compound, symmetry, system, functional, remark, result, experiment
Ta4AlB, "P4/mcc, #124", -, r2SCAN, -, elastic constant (C11) 346 GPa; elastic constant (C12) 168 GPa; elastic constant (C13) 130 GPa; elastic constant (C33) 389 GPa; elastic constant (C44) 163 GPa; elastic constant (C66) 153 GPa, -
CuZn2GaTe4, "I-42m, #121", -, r2SCAN with spin–orbit coupling, "The undoped crystal's own electrons and holes change the coefficient by 10 μV/K or more up to 10¹⁸ per cm³ at 900 K, and the second set's often at heavier doping and lower temperature too. Those values hang on the gap, and on giving electrons and holes the same relaxation time. r2SCAN usually makes a gap too narrow. HSE06 gives these bands a gap of 1.54 eV", "undoped conductivity over relaxation time (a, 600 K) 0.00031 ×10¹⁸ per Ω m s; undoped conductivity over relaxation time (a, 900 K) 0.015 ×10¹⁸ per Ω m s; undoped conductivity over relaxation time (c, 600 K) 0.00027 ×10¹⁸ per Ω m s; undoped conductivity over relaxation time (c, 900 K) 0.012 ×10¹⁸ per Ω m s", -
alpha-copper(II) orthovanadate, -, "(001) slab, O-terminated, with O and Cu beneath", r2SCAN, -, empty surface states below conduction bottom 0.40 eV; tensile surface stress averaged over directions 1.0 N/m, -
ordered Rb0.5Na0.5NbSe2, "P-3m1, #164", -, "r2SCAN+rVV10, without spin-orbit coupling, averaged at 300 K, over all directions", -, mean hole mass 0.63 mₑ, -
Y2TeSe2, Immm, interstitial Se, r2SCAN+rVV10 with HSE06 band edges, further charges may be stable, unpaired electrons (charge +3) 1; unpaired electrons (charge 0) 0.00; unpaired electrons (charge -1) 1; unpaired electrons (charge -2) 0.00, -
XeF2, I4/mmm, -0.75% uniaxial strain along [001], rVV10, -, volume 20.5 Å³ per atom, -
Ba2LaBiO6, "C2/m, #12", -, DD-RSH-CAM, -, computed band gap 4.68 eV, "optical gap 1.77 eV (monoclinic double perovskite, powder, diffuse reflectance)"
Pt4Cu3, R3, -, LDA, -, density of states within about 0.2 eV of the Fermi level 0.816 states/eV per atom, -
L12 MnZn3, -, -, r2SCAN, -, plasma frequency 4.45 eV; rms Fermi velocity 5.25 ×10⁵ m/s; resistivity times mean free path 15.1 ×10⁻¹⁶ Ω m², -
SrLaO4, "Cm, #8", "(100) biaxial strain, ε = +1.5%", PBEsol, -, volume 16.0 Å³ per atom, -
ordered CdAlSi0.5Ge0.5N3, "P1, #1", -, r2SCAN, -, volume 11.7 Å³ per atom, -
AgPH2S4, "P1, #1", -, r2SCAN, -, electron density of states mass 2.7 m_e; effective density of conduction states at 300 K 1.1e+20 per cm³; distance to the next conduction band 1.01 eV; hole mass 2.3 m_e; hole density of states mass 3.8 m_e; effective density of valence states at 300 K 1.9e+20 per cm³, -